Simulation summary

Formula & Symmetry & Functional & Result \\
\hline
NbFe4Co & F-43m & r2SCAN meta-GGA & mean Bader basin volume (Nb) 14.0 Å³; mean Bader basin volume (Fe) 12.1 Å³; mean Bader basin volume (Co) 13.3 Å³ \\
CuGaGeS4 & I-4 & r2SCAN meta-GGA & mean Bader basin volume (Cu) 13.9 Å³; mean Bader basin volume (Ga) 12.4 Å³; mean Bader basin volume (Ge) 13.1 Å³; mean Bader basin volume (S) 25.4 Å³ \\
cubic CuIr2S4 & - & r2SCAN meta-GGA & mean Bader basin volume (Cu) 14.4 Å³; mean Bader basin volume (Ir) 15.2 Å³; mean Bader basin volume (S) 18.7 Å³ \\
Sr3Lu4O9 & R32 & r2SCAN meta-GGA & mean Bader basin volume (Sr) 18.0 Å³; mean Bader basin volume (Lu) 12.2 Å³; mean Bader basin volume (O) 15.8 Å³ \\
C3H5N9 & P-1 & r²SCAN+rVV10 & mean Bader basin volume (C) 6.1 Å³; mean Bader basin volume (H) 3.8 Å³; mean Bader basin volume (N) 13.5 Å³ \\
Rb4SnGeTe6 & P1 & r²SCAN+rVV10 & mean Bader basin volume (Rb) 30.8 Å³; mean Bader basin volume (Sn) 26.3 Å³; mean Bader basin volume (Ge) 20.7 Å³; mean Bader basin volume (Te) 54.6 Å³ \\
Ag4Au4Te & I4/mmm & r2SCAN meta-GGA & mean Bader basin volume (Ag) 16.6 Å³; mean Bader basin volume (Au) 19.4 Å³; mean Bader basin volume (Te) 23.1 Å³ \\
Y2ScRhPd2Sn3 & Amm2 & r2SCAN meta-GGA & mean Bader basin volume (Y) 15.3 Å³; mean Bader basin volume (Sc) 11.9 Å³; mean Bader basin volume (Rh) 21.0 Å³; mean Bader basin volume (Pd) 25.3 Å³; mean Bader basin volume (Sn) 24.0 Å³ \\
tetragonal perovskite SrSnO3 & - & r2SCAN meta-GGA & mean Bader basin volume (Sr) 16.2 Å³; mean Bader basin volume (Sn) 9.4 Å³; mean Bader basin volume (O) 13.5 Å³ \\
MgTiAu4 & P4/mmm & r2SCAN meta-GGA & mean Bader basin volume (Mg) 5.5 Å³; mean Bader basin volume (Ti) 9.9 Å³; mean Bader basin volume (Au) 22.0 Å³ \\
Sc3Ir2Ga & P4/mmm & r2SCAN meta-GGA & mean Bader basin volume (Sc) 10.2 Å³; mean Bader basin volume (Ir) 25.0 Å³; mean Bader basin volume (Ga) 22.9 Å³ \\
HfNbSb & Pmmn & r2SCAN meta-GGA & mean Bader basin volume (Hf) 16.8 Å³; mean Bader basin volume (Nb) 17.4 Å³; mean Bader basin volume (Sb) 27.4 Å³ \\
Ba2Pd3Sn4Bi & P-4m2 & r2SCAN meta-GGA & mean Bader basin volume (Ba) 27.2 Å³; mean Bader basin volume (Pd) 25.0 Å³; mean Bader basin volume (Sn) 26.1 Å³; mean Bader basin volume (Bi) 30.7 Å³ \\
CaTi(SO4)3 & R3c & r2SCAN meta-GGA & mean Bader basin volume (Ca) 12.5 Å³; mean Bader basin volume (Ti) 7.0 Å³; mean Bader basin volume (S) 3.4 Å³; mean Bader basin volume (O) 16.1 Å³ \\
Ba2CoUO6 & Fm-3m & r²SCAN+U & mean Bader basin volume (Ba) 22.6 Å³; mean Bader basin volume (Co) 9.1 Å³; mean Bader basin volume (U) 13.6 Å³; mean Bader basin volume (O) 13.3 Å³ \\
YTeF & P4/nmm & r2SCAN meta-GGA & mean Bader basin volume (Y) 14.5 Å³; mean Bader basin volume (Te) 42.4 Å³; mean Bader basin volume (F) 12.4 Å³ \\
Ni2CoSe4 & C2/m & r2SCAN meta-GGA & mean Bader basin volume (Ni) 10.7 Å³; mean Bader basin volume (Co) 10.5 Å³; mean Bader basin volume (Se) 21.2 Å³ \\
Sr2Ni3IrAs4 & P-4m2 & r2SCAN meta-GGA & mean Bader basin volume (Sr) 16.8 Å³; mean Bader basin volume (Ni) 13.7 Å³; mean Bader basin volume (Ir) 21.6 Å³; mean Bader basin volume (As) 19.8 Å³ \\
La8Au2In & C2/m & r2SCAN meta-GGA & mean Bader basin volume (La) 31.1 Å³; mean Bader basin volume (Au) 37.3 Å³; mean Bader basin volume (In) 42.8 Å³ \\
TlBi4F13 & I-4 & r2SCAN meta-GGA & mean Bader basin volume (Tl) 27.4 Å³; mean Bader basin volume (Bi) 16.7 Å³; mean Bader basin volume (F) 13.4 Å³ \\
Ba2Cu4SnSb3 & P-4m2 & r2SCAN meta-GGA & mean Bader basin volume (Ba) 25.9 Å³; mean Bader basin volume (Cu) 16.9 Å³; mean Bader basin volume (Sn) 26.4 Å³; mean Bader basin volume (Sb) 29.9 Å³ \\
Ca2MgWN4 & Pmn21 & r2SCAN meta-GGA & mean Bader basin volume (Ca) 13.2 Å³; mean Bader basin volume (Mg) 5.7 Å³; mean Bader basin volume (W) 12.6 Å³; mean Bader basin volume (N) 19.6 Å³ \\
Zr5GaSb2 & I4/mcm & r2SCAN meta-GGA & mean Bader basin volume (Zr) 17.7 Å³; mean Bader basin volume (Ga) 22.0 Å³; mean Bader basin volume (Sb) 30.3 Å³ \\
Y2CoGaC & P4/mmm & r2SCAN meta-GGA & mean Bader basin volume (Y) 15.7 Å³; mean Bader basin volume (Co) 16.9 Å³; mean Bader basin volume (Ga) 29.4 Å³; mean Bader basin volume (C) 14.0 Å³ \\